With r²SCAN, we obtain for V<sub>6</sub>WO<sub>14</sub> [P4<sub>2</sub>/mnm, No. 136] a volume of the conventional unit cell (42 atoms) of 422.9 Å³ and a volume per atom of 10.07 Å³.
With SevenNet-l3i5+D3(BJ) (machine-learned potential), we obtain for NaInBr<sub>4</sub> [P3m1, No. 156] a volume of the conventional unit cell of 167.3 Å³, a number of atoms in the cell of 6 and a volume per atom of 27.88 Å³.
With PBEsol, we obtain for spinel Ge<sub>3</sub>N<sub>4</sub> a volume of the conventional unit cell of 557.7 Å³ and a number of formula units Z of 8.
Calculations on RhAu<sub>2</sub>Bi<sub>8</sub> [C2/m, No. 12] with r2SCAN+rVV10 yield a volume of the conventional unit cell (22 atoms) of 631.4 Å³.
With r2SCAN+rVV10, we obtain for Ta11Se2S3 [C2/m] a volume of the conventional unit cell (Z = 4) of 1126 Å³.
Calculations on ZnO [P4<sub>2</sub>/mnm, No. 136] with PBEsol yield a volume of the conventional unit cell of 98.58 Å³ and a number of atoms in the cell of 8.
Calculations on wurtzite CdS with PBE+D3(BJ) yield a volume of the conventional unit cell (4 atoms) of 101.3 Å³ and a volume per atom of 25.32 Å³.
With r²SCAN, we obtain for Sr2Ta5O9 [P4/mmm] a volume of the conventional unit cell of 206.1 Å³ and a number of formula units Z of 1.
Calculations on ZrTaSi<sub>4</sub> [Pm, No. 6] with MACE-MPA-0 (machine-learned potential) yield a volume of the conventional unit cell of 93.98 Å³ and a number of formula units Z of 1.
With r²SCAN, we obtain for Sr<sub>2</sub>Pd<sub>3</sub>CuGe<sub>4</sub> [P-4m2, No. 115] a volume of the conventional unit cell (Z = 1) of 195.6 Å³.
With r²SCAN, we obtain for Zr4CP3 [Pm-3m] a volume of the conventional unit cell of 137.8 Å³ and a number of formula units Z of 1.
With r2SCAN+rVV10, we obtain for Ba<sub>2</sub>ZnHfS<sub>5</sub> [Cmc2<sub>1</sub>, No. 36] a volume of the conventional unit cell (Z = 4) of 885.6 Å³.
With PBEsol, we obtain for BaMgBO<sub>3</sub>F [P-6, No. 174] a volume of the conventional unit cell (7 atoms) of 93.19 Å³.
With PBE, we obtain for CaYPt [Pnma, No. 62] a volume of the conventional unit cell of 316.8 Å³ and a number of formula units Z of 4.
With r²SCAN, we obtain for L10 PdAu [P4/mmm, No. 123] a volume of the conventional unit cell (2 atoms) of 32.43 Å³.
Calculations on Np3Co2Si4 [C2/m] with r²SCAN yield a volume of the conventional unit cell (Z = 2) of 322.7 Å³.
With MACE-MPA-0 (machine-learned potential), we obtain for CdZn<sub>4</sub>Te<sub>5</sub> [I-4m2, No. 119] a volume of the conventional unit cell of 622.8 Å³ and a number of formula units Z of 2.
With PET-OMAD-S (machine-learned potential), we obtain for Ca<sub>2</sub>NiN<sub>2</sub> [C2/m, No. 12] a volume of the conventional unit cell of 293.6 Å³, a number of formula units Z of 4 and a volume per atom of 14.68 Å³.
With r²SCAN, we obtain for CsZn2(BO3)Cl2 [R32] a volume of the conventional unit cell (hexagonal axes, Z = 3) of 624.2 Å³ and a volume per atom of 23.12 Å³.
Calculations on Hf<sub>2</sub>GeSi<sub>3</sub>N<sub>8</sub> [Cm, No. 8] with PBEsol yield a volume of the conventional unit cell of 292.7 Å³ and a number of formula units Z of 2.
With r²SCAN, we obtain for LaBiIrO<sub>6</sub> [P-1, No. 2] a volume of the conventional unit cell (18 atoms) of 258.8 Å³.
With MACE-MPA-0 (machine-learned potential), we obtain for Ti<sub>5</sub>WMn<sub>4</sub> [P4/mmm, No. 123] a volume of the conventional unit cell of 138.2 Å³ and a number of formula units Z of 1.
With r²SCAN, we obtain for TaRuCu<sub>2</sub> [I4/mmm, No. 139] a volume of the conventional unit cell of 108.2 Å³, a number of formula units Z of 2 and a volume per atom of 13.52 Å³.
With SG4, we obtain for CsRbNbCl<sub>4</sub>Br<sub>2</sub> [I-4m2, No. 119] a volume of the conventional unit cell (18 atoms) of 560.8 Å³ and a volume per atom of 31.15 Å³.